DFT results

With GGA-PBEsol, we obtain for TiMnCoGa (space group F-43m, cubic) (ε_biax = -2.4% in the (001) plane, all other strains zero) a M_orb for the most magnetic atomic species of 0.041 μB, an elastic strain energy of 21.23 meV/atom and an average in-plane stress (tensile positive) of -12.27 GPa.